FeNi4Ir2 (C2/m)
functional: r2SCAN+SOC
magnetic anisotropy ΔE: 1.0 meV per magnetic atom
anisotropy field: 25 T
magnetic hardness parameter κ: 3.54
theoretical limit of the magnetic energy product (BH)_max: 200 kJ/m³
spin part of the magnetisation: 1.00 T

Fe3P (I-4)
functional: r2SCAN+SOC
magnetic anisotropy ΔE: 0.013 meV per magnetic atom
anisotropy field: 0.19 T
magnetic hardness parameter κ: 0.23
theoretical limit of the magnetic energy product (BH)_max: 239 kJ/m³
spin part of the magnetisation: 1.79 T
measured: saturation magnetisation = 1.19 T (tetragonal, 293 K)